Computed values

ZrNb2SiC4 (space group P3m1) | DFT-HSE06 | density of states within about 0.2 eV of the Fermi level: 0.118 states/eV per atom
LiZnSn (space group F-43m) | SCAN+rVV10 | density of states within about 0.2 eV of the Fermi level: 0.344 states/eV per atom | mean Fermi velocity: 12.10 10⁵ m/s
MgFeIrSn (space group F-43m) | optB88-vdW | density of states within about 0.2 eV of the Fermi level: 1.606 states/eV per atom | mean Fermi velocity: 2.058 10⁵ m/s | spin polarisation near the Fermi level: -66.82 % | largest spin moment on one atom: 2.263 μB
Ni4AgSb (space group C2/m) | DFT (LDA) | density of states within about 0.2 eV of the Fermi level: 0.835 states/eV per atom
Ni2Cu2Al (space group I4/mmm), -1% biaxial strain in the (001) plane | DFT-HSE06 (remark: doubtful: it relaxed to a cell whose proportions differ from the given one's by over 8%) | density of states within about 0.2 eV of the Fermi level: 0.208 states/eV per atom | energy relative to the unstrained cell: 0.664 meV/atom | mean in-plane stress, positive in tension: -1.128 GPa
ZrNbTe4 (space group C2/m), sheet, 2 layers | rVV10 | density of states within about 0.2 eV of the Fermi level: 0.622 states/eV per atom
MnP-type vanadium monosulfide | SCAN+rVV10 | density of states within about 0.2 eV of the Fermi level: 0.861 states/eV per atom
LaCo (space group P63/mmc), +1% biaxial strain in the (0001) plane | DFT-PBEsol | density of states within about 0.2 eV of the Fermi level: 0.674 states/eV per atom | mean Fermi velocity: 3.752 10⁵ m/s | spin polarisation near the Fermi level: 9.26 % | largest spin moment on one atom: 0.712 μB | magnetocrystalline anisotropy (positive for an easy axis): -0.270 meV/atom | magnetocrystalline anisotropy per volume (positive for an easy axis): -1.988 MJ/m³
W2Co3PtNi2 (space group Pmm2) | DFT-r2SCAN | density of states within about 0.2 eV of the Fermi level: 0.729 states/eV per atom | shear modulus (Hill average): 116.2 GPa | Young's modulus (Hill average): 307.6 GPa | Poisson's ratio (Hill average): 0.323 | longitudinal speed of sound in a polycrystal: 5.502 km/s | transverse speed of sound in a polycrystal: 2.814 km/s
SrCu2Al (space group R-3m) | DFT-r2SCAN | density of states within about 0.2 eV of the Fermi level: 0.444 states/eV per atom | mean Fermi velocity: 6.813 10⁵ m/s
PbGe9 (space group I-4m2), biaxial ε_∥ = +1%, (100) plane | DFT-PBEsol | density of states within about 0.2 eV of the Fermi level: 0.103 states/eV per atom | energy relative to the unstrained cell: 1.459 meV/atom | mean in-plane stress, positive in tension: 1.045 GPa
Si4GeSn3 (space group Cmm2), biaxial ε_∥ = +1.5%, (001) plane | TPSS | density of states within about 0.2 eV of the Fermi level: 0.025 states/eV per atom
Hf4ScGaN2 (space group P-6m2), uniaxially strained by +2% along [1-100] | MGGAC | density of states within about 0.2 eV of the Fermi level: 0.414 states/eV per atom
ScTi2InC (space group P4/mmm) | DFT-PBEsol | density of states within about 0.2 eV of the Fermi level: 0.653 states/eV per atom | shear modulus (Hill average): 101.2 GPa | Young's modulus (Hill average): 244.1 GPa | elastic constant C11: 303.9 GPa | elastic constant C12: 75.96 GPa | elastic constant C13: 50.50 GPa
TaSn3S6Se2 (space group Pm), sheet, 2-layer | HISS | density of states within about 0.2 eV of the Fermi level: 0.117 states/eV per atom
Y2Cu3Al (space group Cm) | DFT-PBEsol | density of states within about 0.2 eV of the Fermi level: 0.647 states/eV per atom | shear modulus (Hill average): 27.79 GPa | Young's modulus (Hill average): 75.58 GPa | Drude plasma energy (mean over directions): 3.480 eV | resistivity times mean free path, ρλ (mean over directions): 15.93 10⁻¹⁶ Ω m² | Poisson's ratio (Hill average): 0.360
IrSn2 (space group Fm-3m) | MS2 | density of states within about 0.2 eV of the Fermi level: 0.402 states/eV per atom | mean Fermi velocity: 7.967 10⁵ m/s
YNbSi(100) slab (space group P4/nmm), t_film = 5.9 Å | SOGGA | density of states within about 0.2 eV of the Fermi level: 1.200 states/eV per atom
Mg5Cu3 (space group Cmmm) | BEEF-vdW | density of states within about 0.2 eV of the Fermi level: 0.307 states/eV per atom
hcp indium (space group P6_3/mmc) | DFT-HSE06 | density of states within about 0.2 eV of the Fermi level: 0.422 states/eV per atom | mean Fermi velocity: 15.25 10⁵ m/s
Cr3MnGa2 (space group P4mm) | vdW-DF2 | density of states within about 0.2 eV of the Fermi level: 0.834 states/eV per atom | shear modulus (Hill average): 83.99 GPa | Young's modulus (Hill average): 215.2 GPa | elastic constant C11: 278.1 GPa | elastic constant C12: 106.9 GPa | elastic constant C13: 122.7 GPa
CsRbV2As4 (space group F-43m) | HSE12s | density of states within about 0.2 eV of the Fermi level: 0.452 states/eV per atom
Pd8AuIn2 (space group C2/m), (001) surface, 12.1 Å film | DFT-HSE06 | density of states within about 0.2 eV of the Fermi level: 0.355 states/eV per atom
Ca2Rh(101) slab (space group I4/mcm), t_film = 9.2 Å | DFT-r2SCAN | density of states within about 0.2 eV of the Fermi level: 0.626 states/eV per atom
Zr2MoN3(100) slab (space group C2/m), t_film = 11.4 Å | BEEF-vdW | density of states within about 0.2 eV of the Fermi level: 0.384 states/eV per atom
Ir4NiCu (space group P3m1), on the lattice of Co4NiCu | TM | density of states within about 0.2 eV of the Fermi level: 0.939 states/eV per atom
CaIrGaAl (space group R3m) | DFT-r2SCAN | density of states within about 0.2 eV of the Fermi level: 0.356 states/eV per atom | mean Fermi velocity: 5.992 10⁵ m/s | Drude plasma energy (mean over directions): 4.549 eV | Drude plasma energy (in the basal plane): 5.510 eV | Drude plasma energy (along c): 1.170 eV | resistivity times mean free path, ρλ (mean over directions): 18.05 10⁻¹⁶ Ω m²
LaRhSi2 (space group Cmcm), -1% uniaxial strain along [010] | DFT-r2SCAN | density of states within about 0.2 eV of the Fermi level: 0.508 states/eV per atom | energy relative to the unstrained cell: 0.886 meV/atom | uniaxial stress, positive in tension: -1.470 GPa
Ti2PBi (space group P6_3/mmc), in the unit cell of Ti2PSb | DFT-HSE06 | density of states within about 0.2 eV of the Fermi level: 0.263 states/eV per atom
CuPdNi2Al2 (space group Amm2) | v2-sregTM | density of states within about 0.2 eV of the Fermi level: 0.467 states/eV per atom
Zr3Ir2Cu (space group Cmmm) | DFT-r2SCAN | density of states within about 0.2 eV of the Fermi level: 0.558 states/eV per atom
Ag4Co (space group Ibam) | DFT-PBEsol (remark: doubtful) | density of states within about 0.2 eV of the Fermi level: 0.734 states/eV per atom | largest spin moment on one atom: 1.653 μB